| Compound | Symmetry | Method | Effective e33 along the optimum direction [C m⁻²] | Maximum longitudinal piezoelectric strain constant [pC/N] | Highest shear-mode piezoelectric charge coefficient [pC/N] | Magnitude of the hydrostatic piezoelectric coefficient dh [pC/N] | Largest longitudinal piezoelectric voltage constant [mV m/N] | Maximum thickness-mode electromechanical coupling coefficient k_t² [%] |
|---|---|---|---|---|---|---|---|---|
| CaAl2As2O7 | R32, No. 155 | r²SCAN | 0.23 | 2.8 | 5.7 | 0.0 | 40.0 | 0.5 |